Calculated properties

According to r²SCAN+rVV10, rhombohedral Zn2TeSe (space group R3m) (at 300 K) has a lattice thermal conductivity within one 100 nm grain (a) of 6.3 W/(m K), a lattice thermal conductivity within one 100 nm grain (b) of 6.3 W/(m K) and a lattice thermal conductivity within one 100 nm grain (c) of 5.3 W/(m K).
According to r2SCAN, orthorhombic silver scandium tin sulfide AgScSnS4 (space group Imma) (at 300 K) has a lattice thermal conductivity within one 100 nm grain (a) of 1.6 W/(m K), a lattice thermal conductivity within one 100 nm grain (b) of 1.5 W/(m K) and a lattice thermal conductivity within one 100 nm grain (c) of 1.2 W/(m K).
According to r²SCAN+rVV10, orthorhombic barium zinc sulfide Ba2ZnS3 (space group Pnma) (at 300 K) has a lattice thermal conductivity within one 100 nm grain (a) of 1.4 W/(m K), a lattice thermal conductivity within one 100 nm grain (b) of 1.9 W/(m K) and a lattice thermal conductivity within one 100 nm grain (c) of 1.2 W/(m K).
According to r2SCAN, orthorhombic strontium copper oxide SrCu3O4 (space group Cmmm) (at 600 K) has a lattice thermal conductivity within one 100 nm grain (a) of 3.9 W/(m K), a lattice thermal conductivity within one 100 nm grain (b) of 3.5 W/(m K) and a lattice thermal conductivity within one 100 nm grain (c) of 1.3 W/(m K).